Formula & Symmetry & Theory & Result & expt. \\
\hline
Ir5Sc2SiB2 & P4/mbm & r2SCAN meta-GGA & G 136 GPa; Young modulus 349 GPa & - \\
HfTiIr4Zn2 & P4/mmm & r2SCAN meta-GGA & G 109 GPa; Young modulus 283 GPa; ν 0.30; density 15.9 g/cm3; bulk modulus 239 GPa; elastic anisotropy (universal index) 0.44 & - \\
AgNi3La4 & Pmm2 & r2SCAN meta-GGA & G 13.6 GPa; Young modulus 37.7 GPa; ν 0.38; density 7.19 g/cm3; bulk modulus 54.0 GPa; elastic anisotropy (universal index) 0.52 & - \\
LaCaGe2 & Amm2 & r2SCAN meta-GGA & G 40 GPa; Young modulus 97 GPa & - \\
hafnium fluoride & P21/c & r2SCAN meta-GGA & G 46.8 GPa; Young modulus 123 GPa; ν 0.31; density 7.17 g/cm3; bulk modulus 105 GPa; elastic anisotropy (universal index) 2.2 & HfF4 (monoclinic, C2/c): density 7.13 g/cm³ \\
In2AgNa3 & Fd-3m & r2SCAN meta-GGA & G 13.1 GPa; Young modulus 33.3 GPa; ν 0.27; density 4.24 g/cm3; bulk modulus 24.6 GPa; elastic anisotropy (universal index) 0.02 & - \\
Al6Ca4O12Se & I-43m & r2SCAN meta-GGA & G 31 GPa; Young modulus 84 GPa & - \\
GaRh4Fe3 & P42/mmc & r2SCAN meta-GGA & G 91 GPa; Young modulus 239 GPa & - \\